Computed values

(010) orthorhombic BrO2U surface (space group Cmcm), top layer Br, then UO
functional: r²SCAN+rVV10
sphere-integrated magnetic moment of the topmost uranium atoms: 0.87 Bohr magnetons

C30H32N2O2 (space group P-1)
functional: HSE06+D3(BJ)
remark: doubtful: the cell isn't fully relaxed
lowest optical phonon frequency at Γ (imaginary shown as negative): 38.93 1/cm

orthorhombic AlFe3V2 (space group Cmmm)
functional: r2SCAN
EFG tensor eigenvalue Vzz for V: 0.71 ×10²¹ V/m²
ηQ(V): 0.70
abs(CQ) for V: 0.895 MHz
maximum vanadium nuclear quadrupole resonance (NQR) frequency: 0.182 MHz
EFG tensor eigenvalue Vzz for Al: 1.55 ×10²¹ V/m²
ηQ(Al): 0.61

tetragonal Rb5Se3 (space group I4/m)
functional: r²SCAN+rVV10
energy spacing of the two uppermost valence bands: 0.00 eV

P-62m CaP(10-10) covered by I4/mmm BaO2(001)
functional: r²SCAN+rVV10
ideal work of separation: 1.69 J/m²
closest atomic contact across the interface: 1.59 angstrom
interfacial dipole: -0.17 eV

orthorhombic S2Se2Tl3V (space group Fmm2)
functional: r²SCAN+rVV10
EFG tensor eigenvalue Vzz for S: -2.44 ×10²¹ V/m²
ηQ(S): 0.41
abs(CQ) for S: 4.09 MHz
maximum sulfur nuclear quadrupole resonance (NQR) frequency: 2.10 MHz

Zn2SnPbAs2Sb2 (space group P1)
functional: vdW-DF3-opt2
mean density of states in a window of roughly ±0.4 eV centred on EF: 0.190 states/eV per atom

AgAlTe2 (space group I-42d)
functional: HSEsol
magnetization M: 0.00 μB per atom

monoclinic Br2NbO (space group C2)
functional: r²SCAN+rVV10
E_hull: 0.0 meV atom⁻¹
cohesive energy: 4.92 eV per atom
D_calc: 4.89 g/cm³

P4_2/mnm TiO2(100) covered by Fm-3m YP(100)
functional: r²SCAN+rVV10
remark: this method failed a lab check: work of separation
ideal work of separation: 0.58 J/m²

Al0.0625Ga0.9375As0.3125P0.6875/Al0.625Ga0.375P on GaP(110)
functional: HSE06 + spin-orbit coupling
conduction band lineup (Al0.625Ga0.375P measured from Al0.0625Ga0.9375As0.3125P0.6875): -0.279 eV
valence band lineup (Al0.0625Ga0.9375As0.3125P0.6875 measured from Al0.625Ga0.375P): 0.606 eV
theoretical Eg(Al0.0625Ga0.9375As0.3125P0.6875): 1.872 eV
theoretical Eg(Al0.625Ga0.375P): 2.199 eV

hexagonal Nb5OPt3 (space group P6_3/mcm)
functional: r2SCAN
average interband ε₂ between 800 and 2500 nm: 54